First-principles data

When AuAg intermetallic (P4/nmm) is calculated with HSEsol (remark: doubtful: it includes the strain energy of another functional's geometry), the energy difference ΔE with respect to the P21/m phase is 43.54 meV/atom.